Crystal & Space group & Theory & Result \\
\hline
ErYO$_{2}$(OH)$_{2}$ & Pm & r2SCAN shifted to the HSE06 gap & refractive index n (λ → ∞) 1.83; high-frequency dielectric constant 3.34; refractive index at 589 nm 1.85; static electronic birefringence 0.048; 589 nm birefringence 0.050; ν$_{d}$ 52 \\
Sr$_{2}$Mg$_{2}$P$_{3}$ & C2/m & DFT (r2SCAN) & Pugh's ratio B/G 1.39; longitudinal sound velocity v$_{L}$ 5.87 km/s; transverse sound velocity 3.56 km/s; v$_{m}$ 3.93 km/s; Debye characteristic temperature 405 K; κ$_{ph}$,min 0.87 W/(m·K) \\
Ca$_{2}$GeN$_{2}$ & Cmce & DFT (r2SCAN) & atomic volume 16 Å^3/atom \\
FeAlO(PO$_{4}$) & P2$_{1}$/c & r2SCAN+U & vibrational contribution to the free energy at 50 K 91 meV atom⁻¹; vibrational contribution to the free energy at 100 K 90 meV atom⁻¹; vibrational contribution to the free energy at 200 K 83 meV atom⁻¹; vibrational contribution to the free energy at 298 K 70 meV atom⁻¹; vibrational contribution to the free energy at 600 K -2 meV atom⁻¹; vibrational contribution to the free energy at 1000 K -148 meV atom⁻¹ \\